First-principles data

Calculations on distorted infinite-layer CaFeO$_{2}$ (600 K) with r²SCAN+U yield a cutoff frequency for 50% of the phonon heat transport in 100 nm grains of 101 cm⁻¹ and a cutoff frequency for 90% of the phonon heat transport in 100 nm grains of 296 cm⁻¹.

With r2SCAN, we obtain for the 119Sn Mössbauer spectrum of Ca3La3Sn4 in Amm2 an average isomer shift relative to CaSnO$_{3}$ or SnO$_{2}$ of 1.88 mm/s.

With r2SCAN, we obtain for Sm$_{3}$BeCrS$_{7}$ in P6$_{3}$ (300 K) a lattice thermal conductivity along the a axis within a single 100 nm grain of 1.2 W/mK, a phonon thermal conductivity in the b direction inside one 100 nm grain of 1.2 W/mK and a phonon thermal conductivity in the c direction inside one 100 nm grain of 2.5 W/mK.

Calculations on amorphous Si–O–Na–Ca–Mg–Al (19.43 at.% Si, 55.48 at.% O, 17.67 at.% Na, 3.89 at.% Ca, 2.83 at.% Mg and 0.71 at.% Al) with r²SCAN+rVV10 (remark: a learned potential made the glass; the cells have voids) yield a phonon heat capacity C$_{v}$(500 K) in the harmonic approximation of 1.01 J/g·K and a phonon heat capacity C$_{v}$(600 K) in the harmonic approximation of 1.06 J/g·K.